crystal	symmetry	method	result
B2 IrAl	Pm-3m	DFT-LDA	unit cell volume 26.19 Å³; number of atoms in the cell 2
hexagonal ZrSiC2	P6_3mc	optB88-vdW	unit cell volume 107.6 Å³; number of atoms in the cell 8
monoclinic Pt3PdGe2Si2	Pm	DFT (PBEsol)	unit cell volume 123.5 Å³; number of formula units Z 1
trigonal Cd5HgS4Se2	P3m1	PET-OMAD-S+D3(BJ) (machine-learned potential)	unit cell volume (12 atoms) 301.9 Å³
CuMg(OH)4	P-1	r²SCAN+U+rVV10	unit cell volume 340.4 Å³; number of formula units Z 4
CdZn3Te4	P-43m	DFT (PBEsol)	unit cell volume 235.2 Å³; number of formula units Z 1
tetragonal Fe4Mo3O14	I-42m	r²SCAN+U	unit cell volume 932.4 Å³; number of atoms in the cell 84
rhombohedral TiBiRu2O6	R3	DFT (r2SCAN)	unit cell volume (hexagonal axes, 30 atoms) 354.0 Å³
tetragonal Fe7Pt2Pd5	P4/mmm	DFT (PBEsol)	unit cell volume 186.8 Å³; number of atoms in the cell 14
tetragonal BaCuSn3	I4mm	DFT (r2SCAN)	unit cell volume (10 atoms) 269.5 Å³; volume per atom 26.95 Å³
tetragonal MnCu14Al	P4/mmm	SevenNet-l3i5 (machine-learned potential)	unit cell volume 195.0 Å³; number of formula units Z 1
tetragonal Hf2Zr3N5	I4/mmm	SevenNet-0 (machine-learned potential)	unit cell volume 241.1 Å³; number of formula units Z 2